First-principles data

wurtzite CdS; GGA-PBEsol; unit cell volume 98.84 Å³; number of atoms in the cell 4
rhombohedral Ru2Ba6ON6 (space group R-3); r²SCAN; unit cell volume (hexagonal axes) 969.3 Å³; number of formula units Z 3
Pt3ZnPb2 (space group Cmcm); HSE12+SOC; unit cell volume 477.0 Å³; number of formula units Z 4
monoclinic SnCdSTe (space group Cm); GGA-PBEsol; unit cell volume 481.3 Å³; number of atoms in the cell 16
cubic HfSr6O8 (space group Fm-3m); HSE; unit cell volume (60 atoms) 1037 Å³; volume per atom 17.29 Å³
tetragonal SnCdCs2 (space group P4_2/m); r²SCAN+rVV10; unit cell volume 742.2 Å³; number of atoms in the cell 16
monoclinic InPdMg3 (space group C2/m); r²SCAN; cell volume (Z = 4) 410.0 Å³; volume per atom 20.50 Å³
cubic InCu2Th (space group Fm-3m); r²SCAN; conventional cell volume (Z = 4) 314.1 Å³
trigonal ZnPb5SeTe5 (space group P3m1); GFN1-xTB (tight binding); unit-cell volume 346.3 Å³; number of atoms in the cell 12
tetragonal MgCsRbBrCl3 (space group I4mm); r²SCAN; unit cell volume 441.1 Å³; number of formula units Z 2
trigonal Ga3PSb2 (space group P3m1); LDA; volume of the unit cell 299.9 Å³; number of formula units Z 2
Sc5In3N8 (space group Pmmm); GGA-PBEsol; volume of the unit cell 187.3 Å³; number of formula units Z 1